1. amorphous Si–K–O (31 at.% Si, 4.6 at.% K and 64.3 at.% O): r2SCAN+rVV10 (remark: a learned potential made the glass) volumetric mass density 2.202 g/cc, Young's modulus E 52.845 GPa, ⟨CN_cation⟩ 4.379, mean bond length ⟨d⟩ 1.902 Å, energy of formation ΔEf -2.933 eV atom⁻¹
2. TiTaBi2 (C2/m, No. 12): r2SCAN+rVV10 ρ_calc 11.94 g/cc, decomposition energy (negative if stable) 119 meV atom⁻¹, E_coh 4.62 eV atom⁻¹, total density of states (TDOS) at EF 0.49 per eV per atom
3. amorphous La–Ta–Zr–Te–O (20.6 at.% La, 10.8 at.% Ta, 1.7 at.% Zr, 1.7 at.% Te and 65 at.% O): r2SCAN+rVV10 (remark: a learned potential made the glass) density d 6.82 g/cc
4. Sc3Ag2In (P4/mmm, No. 123): DFT (r2SCAN) ρ_calc 6.186 g/cc, mean nearest-neighbour (NN) spacing 2.973 Å, length of lattice vector a 3.449 Å, unit-cell parameter c 10.50 Å, average distance from the Ag site to its 8 nearest neighbors 2.962 Å
5. W7Si3 (P4/nmm, No. 129): DFT (r2SCAN) ρ_calc 15.41 g/cc, total density of states (TDOS) at EF 0.27 per eV per atom
6. ScZrPt2GeAs (P21/m): r2SCAN+D4 ρ_calc 10.99 g/cc, decomposition energy (negative if stable) 75 meV atom⁻¹, total density of states (TDOS) at EF 0.07 per eV per atom
7. Sc3HfN4 (Pm-3m): DFT (PBEsol) ρ_calc 6.88 g/cc, decomposition energy (negative if stable) -3 meV atom⁻¹, total density of states (TDOS) at EF 0.14 per eV per atom
8. Zr6CN (P-31c, No. 163): DFT-LDA ρ_calc 6.73 g/cc, decomposition energy (negative if stable) 84 meV atom⁻¹, total density of states (TDOS) at EF 0.86 per eV per atom
9. DyCoSn2 (P-1, No. 2): DFT (r2SCAN) ρ_calc 8.69 g/cc
10. Cu3ZnO4 (C222): DFT (r2SCAN) ρ_calc 6.02 g/cc, E_coh 4.02 eV atom⁻¹
11. amorphous Si–Al–Ti–O (18.2 at.% Si, 14.7 at.% Al, 2.9 at.% Ti and 64.2 at.% O): a learned potential volumetric mass density 2.475 g/cc, number density 71.918 atoms/nm³, ⟨CN_cation⟩ 4.166
12. amorphous AgSe9: r2SCAN+rVV10 (remark: a learned potential made the glass) volumetric mass density 4.837 g/cc, Young's modulus E 17.256 GPa, CN_avg 2.540, mean bond length ⟨d⟩ 2.478 Å, energy of formation ΔEf 0.086 eV atom⁻¹